Computed values

With the study of a defect in DD-RSH-CAM (with r²SCAN+rVV10's lattice and size correction), we obtain for a missing O atom in ThHfO4 (space group P2/c) a defect's acceptor level by DD-RSH-CAM, above the valence-band top of 6.13 eV and a defect's deepest level by DD-RSH-CAM, from the nearer band edge of 2.97 eV.
Calculations on interstitial H in Ga11AlO18 (space group Cm) with the study of a defect in DD-RSH-CAM (with r²SCAN+rVV10's lattice and size correction) yield a defect's acceptor level by DD-RSH-CAM, above the valence-band top of 5.54 eV, a defect's deepest level by DD-RSH-CAM, from the nearer band edge of 0.49 eV, an interstitial hydrogen's donor level below the conduction-band bottom, by DD-RSH-CAM of 0.49 eV and a formation energy of interstitial H⁺ at the valence-band top, from H2 gas, by DD-RSH-CAM of -3.43 eV.